We ran vdW-DF-C09 on wurtzite AlP and found that its min. optical phonon freq. at Γ (imag. as negative) is 94.92 1/cm.
We ran DFT-PBEsol on spinel ZnIn2O4 (Fd-3m) and found that its min. optical phonon freq. at Γ (imag. as negative) is 76.05 1/cm, its average lattice thermal conductivity at 300 K is 18.06 W/m·K and its isotopically pure lattice thermal conductivity κ_pure at 300 K, averaged over x, y and z is 18.25 W/m·K.
When MgZnSe2 (R-3m) is calculated with SevenNet-l3i5 (machine-learned potential), the min. optical phonon freq. at Γ (imag. as negative) is 41.78 1/cm.
When La2O3 (P-3m1) (biaxially strained by -2.4% in the (10-10) plane) is calculated with r2SCAN+D4, the min. optical phonon freq. at Γ (imag. as negative) is 106.7 1/cm.
We ran rev-vdW-DF2 on L12 ScPd3 and found that its min. optical phonon freq. at Γ (imag. as negative) is 133.2 1/cm.
We ran PET-OMat-S (machine-learned potential) on LaTaO4 (P2/c) and found that its min. optical phonon freq. at Γ (imag. as negative) is 96.78 1/cm.
We ran DFT-PBEsol on ordered In0.25Al0.75N (P3m1) and found that its min. optical phonon freq. at Γ (imag. as negative) is 93.96 1/cm, its average lattice thermal conductivity at 300 K is 92.53 W/m·K, its κ_L (⊥ c, 300 K) is 119.5 W/m·K, its lattice thermal conductivity parallel to c (300 K) is 38.59 W/m·K and its isotopically pure lattice thermal conductivity κ_pure at 300 K, averaged over x, y and z is 93.05 W/m·K.
We ran PET-OMat-S (machine-learned potential) on L10 AuCu (P4/mmm) (biaxially strained by +1.5% in the (001) plane) and found that its min. optical phonon freq. at Γ (imag. as negative) is 153.6 1/cm.
When 1T-HfS2 (P-3m1) (sheared by +2.25% between the [1-100] and [11-20] axes) is calculated with PBE+D3(BJ), the min. optical phonon freq. at Γ (imag. as negative) is 148.8 1/cm.
When AlB2-type MgB2 (biaxially strained by -2.4% in the (11-20) plane) is calculated with PET-OMat-S (machine-learned potential), the min. optical phonon freq. at Γ (imag. as negative) is 342.0 1/cm.
When TaRuCo2 (P4/mmm) is calculated with DFT-r2SCAN, the min. optical phonon freq. at Γ (imag. as negative) is 143.9 1/cm.
We ran DFT (LDA) on Al4TeSeS2 (P3m1) and found that its min. optical phonon freq. at Γ (imag. as negative) is 24.23 1/cm.
When TiAgAl2 (P-6m2) is calculated with PET-MAD-S 1.6 (machine-learned potential), the min. optical phonon freq. at Γ (imag. as negative) is 82.18 1/cm.
We ran SevenNet-0 (machine-learned potential) on AgCuTi2 (P3m1) and found that its min. optical phonon freq. at Γ (imag. as negative) is 66.91 1/cm.
We ran DFT-PBEsol on hexagonal LaCl3 (P63/m) and found that its min. optical phonon freq. at Γ (imag. as negative) is 83.20 1/cm, its average lattice thermal conductivity at 300 K is 2.369 W/m·K, its κ_L (⊥ c, 300 K) is 1.897 W/m·K, its lattice thermal conductivity parallel to c (300 K) is 3.311 W/m·K and its isotopically pure lattice thermal conductivity κ_pure at 300 K, averaged over x, y and z is 2.388 W/m·K.
When Cd2OFCl (Cmme) is calculated with SevenNet-l3i5 (machine-learned potential), the min. optical phonon freq. at Γ (imag. as negative) is -29.34 1/cm.